Calculated properties

| Formula | Space group | Functional | Result | measured |
|---|---|---|---|---|
| monoclinic NaCr5Se8 | C2/m, no. 12 | r2SCAN fit to orders | magnon band width W_mag (fit to spin configurations) 106 meV; Weiss temperature θ from a fit to spin-configuration energies 414 K | - |
| rutile VO2 | - | r2SCAN+U+rVV10 fit to orders | magnon band width W_mag (fit to spin configurations) 99 meV; Weiss temperature θ from a fit to spin-configuration energies 96 K; Dsw (energy-mapping method) 80 meV Å² | Curie-Weiss temperature -720 K (rutile, magnetic susceptibility) |
| orthorhombic VOF | Pmn2_1, no. 31 | r2SCAN+U fit to orders | magnon band width W_mag (fit to spin configurations) 208 meV; Weiss temperature θ from a fit to spin-configuration energies 474 K; Dsw (energy-mapping method) 147 meV Å² | VOF (rutile, P42/mnm): Curie-Weiss temperature -10 K |
| tetragonal K2CoMnF6 | P4/mmm, no. 123 | r2SCAN+U fit to orders | magnon band width W_mag (fit to spin configurations) 30 meV; Weiss temperature θ from a fit to spin-configuration energies -166 K; spin-wave velocity (total-energy mapping) 7.5 km/s; mean-field Néel temperature T_N from energy mapping 167 K | - |
| orthorhombic Rb2CrBrCl3 | Aea2, no. 41 | r2SCAN+U+rVV10 fit to orders | magnon band width W_mag (fit to spin configurations) 87 meV; Weiss temperature θ from a fit to spin-configuration energies 335 K | - |
| KAgNi2F6 | Pmc21 | r2SCAN+U fit to orders | magnon band width W_mag (fit to spin configurations) 65 meV; Weiss temperature θ from a fit to spin-configuration energies -262 K; spin-wave velocity (total-energy mapping) 22.8 km/s; mean-field Néel temperature T_N from energy mapping 252 K | - |
| tetragonal Rb2MnCl4 | I4/mmm, no. 139 | r2SCAN+U fit to orders | magnon band width W_mag (fit to spin configurations) 11 meV; Weiss temperature θ from a fit to spin-configuration energies -119 K; spin-wave velocity (total-energy mapping) 6.1 km/s; mean-field Néel temperature T_N from energy mapping 110 K | - |